First-principles data

| crystal | space group | method | remark | result |
|---|---|---|---|---|
| InIrAc3 | Pm-3m, cubic | r²SCAN+rVV10 | - | cell volume V (5 atoms) 190.4 Å³ |
| Ag3CuY4Se8 | P3m1, trigonal | MACE-MPA-0 (machine-learned potential) | - | unit cell volume 418.1 Å³; number of atoms in the cell 16; volume per atom 26.13 Å³ |
| CoLaC2 | P4/nmm, tetragonal | MACE-MPA-0 (machine-learned potential) | - | unit-cell volume (8 atoms) 103.6 Å³ |
| zinc phosphide (Zn3P2) | Ia-3, cubic | r2SCAN | - | unit cell volume (Z = 16) 1460 Å³; volume per atom 18.25 Å³ |
| Al4GeSb2Te | I-42m, tetragonal | PBEsol | - | conventional cell volume 446.1 Å³; number of atoms in the cell 16 |
| Pd3Ni | I4/mmm, tetragonal | r2SCAN | - | volume of the conventional unit cell (8 atoms) 112.1 Å³; volume per atom 14.01 Å³ |
| As2Ga2S3Te3 | R3m, rhombohedral | r²SCAN+rVV10 | - | volume of the conventional unit cell (hexagonal axes) 699.6 Å³; number of formula units Z 3; volume per atom 23.32 Å³ |
| Mn2K3O8 | R3m, rhombohedral | HSE06 | - | conventional cell volume (hexagonal axes, Z = 3) 631.0 Å³ |
| SnSi5 | P3m1 | PET-OMat-S (machine-learned potential) | - | unit-cell volume (6 atoms) 136.1 Å³ |
| Dy6H | P-31m, trigonal | r2SCAN | - | volume of the unit cell (7 atoms) 191.3 Å³; volume per atom 27.33 Å³ |
| In2AgLiS4 | I-4, tetragonal | WC | - | unit-cell volume 371.6 Å³; number of atoms in the cell 16; volume per atom 23.23 Å³ |
| SnPbCa2Si2O10 | P-1, triclinic | B3LYP | - | volume of the unit cell 207.5 Å³; number of atoms in the cell 16 |
| D022 vanadium trialuminide | - | MACE-MPA-0 (machine-learned potential) | - | cell volume V 113.8 Å³; number of atoms in the cell 8 |
| SnMnSr3O7 | I4mm, tetragonal | r2SCAN | not the ground state | unit cell volume 316.7 Å³; number of formula units Z 2; volume per atom 13.20 Å³ |
| PbSbO2I | Cmcm, orthorhombic | HSE06 | - | unit cell volume (Z = 4) 443.5 Å³ |
| Ni3Ru | I4/mmm, tetragonal | PET-OMat-S (machine-learned potential) | - | unit cell volume (Z = 2) 92.14 Å³ |